Simulation summary

| Crystal | Space group | Theory | Result |
|---|---|---|---|
| NbO(PO4) | P4/n | r2SCAN | volume of the conventional unit cell 169.1 Å³; number of formula units Z 2; volume per atom 12.08 Å³ |
| intermetallic Ta2W3Zn | P4/nmm | r2SCAN | volume of the unit cell (12 atoms) 197.0 Å³ |